Calculated properties

| Compound | Symmetry | Functional | Remark | Result |
|---|---|---|---|---|
| barium hafnium bismuth oxide Ba2HfBiO6 | No. 12 | DFT-PBEsol | - | unit cell volume 309.6 Å³; number of atoms in the cell 20; volume per atom 15.48 Å³ |
| ordered Ga1.5Al0.5O3 | No. 148 | r2SCANh | - | unit cell volume (hexagonal axes) 555.6 Å³; number of atoms in the cell 60 |
| orthorhombic nickel germanide | - | MACE-MPA-0 (machine-learned potential) | - | unit cell volume (Z = 4) 109.7 Å³; volume per atom 13.72 Å³ |
| cesium gold carbide CsAuC2 | No. 123 | DFT-r2SCAN | - | unit cell volume (Z = 1) 119.0 Å³ |
| BaTiGeO5 | C2/c | DFT-r2SCAN | - | volume of the conventional unit cell (32 atoms) 435.8 Å³ |
| strontium bismuth antimonide Sr4BiSb | No. 107 | DFT (LDA) | - | cell volume V 427.7 Å³; number of atoms in the cell 12; volume per atom 35.64 Å³ |
| cesium indium chromium chloride Cs2InCrCl6 | No. 225 | r2SCAN50 | not the ground state | conventional cell volume (40 atoms) 1223 Å³ |
| bismuth nickel fluoride BiNiF6 | No. 148 | r2SCAN+U | - | unit-cell volume (hexagonal axes, Z = 3) 343.9 Å³; volume per atom 14.33 Å³ |
| ZnHfF6 | Fm-3m | r2SCAN+rVV10 | - | unit cell volume (Z = 4) 513.6 Å³ |
| strontium aluminum silicide SrAl2Si2 | No. 164 | DFT-r2SCAN | - | unit-cell volume 113.2 Å³; number of formula units Z 1 |
| Zn2C | P63/mmc | PBEsol+D3(BJ) | - | volume of the unit cell 79.62 Å³; number of atoms in the cell 6 |
| magnesium manganese oxide MgMnO2 | No. 166 | DFT-r2SCAN | - | unit cell volume (hexagonal axes) 120.6 Å³; number of formula units Z 3 |
| hexagonal Sc3In | P63/mmc | DFT-r2SCAN | - | cell volume V 185.1 Å³; number of atoms in the cell 8 |
| ZrF2 | P63/mmc | r2SCAN+rVV10 | - | conventional cell volume (Z = 2) 81.18 Å³; volume per atom 13.53 Å³ |
| potassium lanthanum antimonide K6LaSb3 | No. 36 | r2SCAN+rVV10 | - | cell volume 1544 Å³; number of formula units Z 4 |
| ScTi2Ru3 | P-3m1 | DFT-r2SCAN | - | volume of the unit cell (Z = 1) 89.88 Å³; volume per atom 14.98 Å³ |
| Sr2ZrN2 | P-3m1 | vdW-DF-cx | - | cell volume (Z = 1) 95.95 Å³ |
| Cs4H4TeSSe2 | No. 8 | optPBE-vdW | - | volume of the conventional unit cell (Z = 2) 836.4 Å³ |
| Ta16AgAu intermetallic | No. 12 | EAM (force field) | - | conventional cell volume (Z = 2) 653.5 Å³ |
| stannic oxide | No. 60 | DFT-HSE06 | - | unit cell volume 429.8 Å³; number of atoms in the cell 36 |
| tantalum titanium vanadium nitride Ta3TiVN5 | No. 156 | MACE-MPA-0 (machine-learned potential) | - | unit cell volume 103.2 Å³; number of atoms in the cell 10 |
| Ca2ScAsO6 | No. 225 | SevenNet-0 (machine-learned potential) | - | cell volume V 472.1 Å³; number of formula units Z 4; volume per atom 11.80 Å³ |
| Ta3MoW4 intermetallic | No. 123 | LAK | - | unit cell volume (Z = 1) 136.6 Å³ |
| ordered Al0.5In0.5P0.25As0.25Sb0.5 | No. 42 | DFT-HSE06 | - | unit cell volume (32 atoms) 893.0 Å³ |
| L12 Pd3Sn | Pm-3m | SOGGA11 | - | cell volume V (4 atoms) 66.05 Å³ |
| KMgBi intermetallic | No. 129 | DFT-PBE | - | unit cell volume 206.3 Å³; number of atoms in the cell 6 |
| HgBe5S3Se3 | P3m1 | PET-OMat-S+D3(BJ) (machine-learned potential) | - | volume of the unit cell (12 atoms) 204.1 Å³; volume per atom 17.01 Å³ |
| carbon ditelluride | No. 72 | PET-OMAD-S+D3(BJ) (machine-learned potential) | doubtful: it relaxed to a cell whose proportions differ from the given one's by over 8% | conventional cell volume (Z = 4) 307.9 Å³ |
| HfS2 | Pca21 | DFT-PBEsol | - | unit cell volume 230.2 Å³; number of formula units Z 4; volume per atom 19.18 Å³ |
| ordered Mg0.5Zn0.5O | No. 156 | DFT-PBE | - | conventional cell volume 48.99 Å³; number of atoms in the cell 4; volume per atom 12.25 Å³ |
| calcium zirconium tungsten oxide CaZrWO6 | No. 163 | DFT-r2SCAN | - | conventional cell volume (18 atoms) 242.1 Å³ |
| PbGe2Si3N8 | No. 166 | vdW-DF3-opt1 | - | volume of the unit cell (hexagonal axes) 419.6 Å³; number of formula units Z 3 |